Computed values

1. orthorhombic W3V2O12 (space group Pbcn, no. 60): r2SCAN+U formation energy per atom -2.27 eV/atom
2. trigonal Zr3B3N (space group P-3m1, no. 164): DFT (r2SCAN) formation energy per atom -1.20 eV/atom
3. orthorhombic GaZnSc4O (space group Cmcm, no. 63): DFT (r2SCAN) formation energy per atom -1.20 eV/atom
4. tetragonal ZnCu2Zr2 (space group P4/mbm, no. 127): DFT (r2SCAN) formation energy per atom -0.19 eV/atom
5. tetragonal In2TeSe2 (space group I4_1md, no. 109): r2SCAN+rVV10 formation energy per atom -0.58 eV/atom
6. monoclinic Ru2Sm2Ce (space group C2/c, no. 15): DFT (r2SCAN) formation energy per atom -0.38 eV/atom
7. monoclinic Al4Au3Cu7 (space group C2/m, no. 12): DFT (r2SCAN) formation energy per atom -0.18 eV/atom
8. cubic cesium lead chloride (space group Pm-3m, no. 221): r2SCAN+D4 formation energy per atom -1.80 eV/atom
9. cubic Ta3Si (space group Pm-3m, no. 221): DFT (LDA) formation energy per atom -0.17 eV/atom [experimental value: Ta3Si (P42/n): formation enthalpy -36.9 kcal/mol (298 K)]
10. CsLaZnTe3 (space group Cmcm): r2SCAN-L (remark: doubtful: it includes the strain energy of another functional's geometry) formation energy per atom -1.33 eV/atom
11. orthorhombic Ag2CaGeF8 (space group Cmmm, no. 65): DFT (r2SCAN) formation energy per atom -2.52 eV/atom
12. CsCo2PuCl8 (space group R32): r2SCAN+U formation energy per atom -1.69 eV/atom
13. tetragonal Pt2CoHf (space group P4/mmm, no. 123): DFT (r2SCAN) formation energy per atom -0.86 eV/atom
14. tetragonal GaAl2CuLa (space group I4mm, no. 107): MACE-MPA-0 (machine-learned potential) formation energy per atom -0.55 eV/atom
15. wurtz-stannite GaCd2AgS4: DFT (r2SCAN) formation energy per atom -0.72 eV/atom
16. 4H-SiC (space group P63mc), started as P63mc (form 1): SevenNet-l3i5 (machine-learned potential) formation energy per atom -0.27 eV/atom [experimental value: formation enthalpy -66.6 kJ/mol (4H)]
17. NbTiMoCo (space group P4mm): DFT (PBEsol) formation energy per atom -0.18 eV/atom
18. ZrSnS3 (space group Pnma): revPBE (remark: it relaxed far from the starting structure) formation energy per atom -1.10 eV/atom
19. trigonal Cs2Pb2PoCO3F2 (space group P3m1, no. 156): DFT (r2SCAN) formation energy per atom -1.78 eV/atom
20. rhombohedral AlGeTe3 (space group R-3, no. 148): r2SCAN+D4 formation energy per atom -0.30 eV/atom
21. tetragonal LiKTe (space group P4/nmm, no. 129): r2SCAN+rVV10 formation energy per atom -1.26 eV/atom
22. triclinic V2SiO5 (space group P-1, no. 2): r2SCAN+U formation energy per atom -2.74 eV/atom
23. cubic magnesium silicide: DFT (r2SCAN) formation energy per atom -0.20 eV/atom [experimental value: formation enthalpy -63.59 kJ/mol, or -0.2197 eV/atom (cubic)]
24. triclinic Ti4FeCoS8 (space group P-1, no. 2): DFT (r2SCAN) formation energy per atom -1.33 eV/atom
25. monoclinic Rh6FeMo3 (space group P2_1/m, no. 11): DFT (r2SCAN) formation energy per atom -0.19 eV/atom
26. orthorhombic Ag3SiTe4 (space group Pmn2_1, no. 31): r2SCAN+rVV10 formation energy per atom -0.05 eV/atom
27. rhombohedral Al3Ga2In2P7 (space group R3m, no. 160): optB86b-vdW (remark: doubtful: it includes the strain energy of another functional's geometry) formation energy per atom -0.43 eV/atom
28. orthorhombic Zn2AgMgTe4 (space group Ama2, no. 40): r2SCAN+SOC (remark: doubtful: it includes the strain energy of another functional's geometry) formation energy per atom -0.50 eV/atom
29. rhombohedral NbSc2RbO6 (space group R-3, no. 148): PBE0 formation energy per atom -3.11 eV/atom
30. Ca2MgTeO6 (space group C2/m): SevenNet-0+D3(BJ) (machine-learned potential) formation energy per atom -2.47 eV/atom
31. monoclinic PuNp2Rb3Se6 (space group C2/m, no. 12): r2SCAN+rVV10 formation energy per atom -1.81 eV/atom
32. tetragonal AlSr4Sb4 (space group P4_2/nmc, no. 137): r2SCAN+rVV10 formation energy per atom -1.05 eV/atom